| Compound | Space group | System | Method | Remark | Result |
|---|---|---|---|---|---|
| Ba2RhIn2 | C2/m | - | r2SCAN | - | CIELAB lightness 77; CIELAB a* 1; b* 5; C* value in CIELAB color space 5 |
| Li3AsO4·8H2O | P1, No. 1 | - | r²SCAN+rVV10 shifted to the HSE06 gap | - | absorption threshold for vertical transitions at α = 1 μm⁻¹ 7.18 eV; computed absorption onset relative to the band gap 0.70 eV; absorption threshold for vertical transitions at α = 10 μm⁻¹ 7.55 eV; optical absorption coefficient for vertical transitions at a wavelength of 589 nm 0.00 per μm; photovoltaic efficiency limit of a 0.5 μm film from direct optical transitions 0.0 % |
| ZnO3H4 | P1, No. 1 | - | a learned potential, harmonic, on a structure that the potential relaxed and DFT didn't | - | lowest Γ-point optical phonon frequency from a machine-learned potential (negative if imaginary) 82 cm⁻¹; highest Γ-point phonon frequency without LO-TO splitting (machine-learning potential) 3729 cm⁻¹; lowest cell-doubling zone-boundary phonon frequency (MLIP, imaginary modes shown as negative) 33 cm⁻¹; MLIP maximum phonon frequency 3734 cm⁻¹; mean phonon frequency ⟨ω⟩ (MLIP) 1042 cm⁻¹; upper-to-lower edge frequency ratio of the lowest phonon band gap (machine-learning potential, 1 if no gap) 1.09 |
| Cu2Cd0.75Mg0.25SiSe4 | Pmn21, No. 31 | statistically disordered mixed crystal | r2SCAN | - | mixing energy 0.2 meV atom⁻¹; mixing enthalpy interaction parameter 0.010 eV per shared site; density 5.23 g cm⁻³; relative volume of mixing ΔV_mix/V_Vegard 0.0 % |
| IrPt3Si4 | Pm, No. 6 | - | r2SCAN | - | free-carrier plasma energy without interband screening 4.00 eV; minimum unscreened ħω_p over polarizations 3.26 eV; lowest-energy plasmon 20.55 eV; solar energy absorption of an opaque layer 55 %; luminous transmittance T_lum for a 10 nm thin film 30 %; hyperbolic window width 0.01 eV |
| Ru2Ge3 | P-4c2 | - | r²SCAN+SOC | The undoped crystal's own electrons and holes change the coefficient by 10 μV/K or more up to 10¹⁸ per cm³ at 600 K and up to 10¹⁹ at 900 K, and the second set's often at heavier doping and lower temperature too. Those values hang on the gap, and on giving electrons and holes the same relaxation time. HSE06 gives these bands a gap of 0.78 eV | intrinsic conductivity normalised by the relaxation time τ at 300 K 0.00042 ×10¹⁸ per Ω m s; intrinsic conductivity normalised by the relaxation time τ at 600 K 0.10 ×10¹⁸ per Ω m s; intrinsic conductivity normalised by the relaxation time τ at 900 K 0.73 ×10¹⁸ per Ω m s |
| Sc3Ag3MnSe8 | R-3m, No. 166 | - | PBEsol+DMFT | - | maximum long-time d-shell magnetic moment in the paramagnetic phase 3.477 Bohr magnetons; max. d-shell μ_inst 3.664 Bohr magnetons |
| Mn2MoAl | P4/mmm, No. 123 | - | r2SCAN | - | NN Mn–Mo separation 2.65 Å; NN Mn–Al separation 2.69 Å |